{"formula": "MgCd2STe2", "sg": "P3m1", "xc": "HSE06", "unit cell volume [Å³]": 187.9, "number of formula units Z": 1}